First-principles data

Within r2SCAN+rVV10, cubic Au(100) grown on rhombohedral NaN3(01-12) is found to have a minimum distance across the interface d_min of 2.56 angstrom and an interface dipole potential step ΔV of 0.995 eV.
K2Mn3Cl8 in C2/m was studied in r2SCAN+U+rVV10 shifted to the HSE06 gap, where its direct absorption onset at α = 1 μm⁻¹ equals 5.57 eV, its calculated blueshift of the absorption onset from the bandgap equals 0.46 eV, its direct absorption onset at α = 10 μm⁻¹ equals 6.48 eV, its direct optical absorption coefficient α at λ = 589 nm equals 0.00 per μm and its ideal solar cell efficiency for a 0.5 μm thick absorber with direct absorption only equals 0.0 %.
Within r²SCAN, Ni5RhPt4 in #123 is found to have a local magnetic moment on Rh of 0.99 μB.
Within r2SCAN+rVV10, the 119Sn Mössbauer parameters of AgAuSn2Se4 in #42 is found to have an isomeric shift of Sn referred to CaSnO3 or SnO2 of 2.60 mm/s, an electric quadrupole splitting at the tin nucleus of 0.44 mm/s, an electric field gradient (EFG) Vzz at tin nuclei of -4.67 ×10²¹ V/m² and a ηQ(Sn) of 0.95.
A (010) slab of Mg2GeSiO6 in #14 (5.0 Å film) was studied in r2SCAN+rVV10, where its surface ionisation energy equals 6.35 eV.
Within r2SCAN+U, SrCo3(CO3)4 in R3 is found to have an average second-order on-site IFC of Sr atoms of 144 N/m, an average second-order on-site IFC of Co atoms of 161 N/m, an average second-order on-site IFC of C atoms of 884 N/m and an average second-order on-site IFC of O atoms of 399 N/m.
Within PBEsol, ScRu3Al2 in #65 is found to have a bulk modulus B of 190 GPa.
Al2NP in #31 was studied in LDA, where its cell volume per atom equals 14.3 Å^3/atom.
Li on Ca's site in CaGe2O5 in Pbam (in the growth that favours it most) was studied in r2SCAN with HSE06 band edges (remark: further charges may be stable), where its ΔHf (EF = E_VBM + Eg/2) equals 1.22 eV.
Within HSE12, Ta6MoW4Co in #44 is found to have a calculated energy gap of 0.00 eV.
primitive-mixed CuAu Cu2ZnSnS4 was studied in HSE06 + SOC, where its intrinsic Seebeck coefficient at 600 K equals -385 uV/K and its intrinsic Seebeck coefficient at 900 K equals -254 uV/K.
Mg2CrO4 in #15 was studied in r2SCAN+U, where its distance to the convex hull equals 55 meV atom⁻¹ and its ρ equals 3.77 g cm⁻³.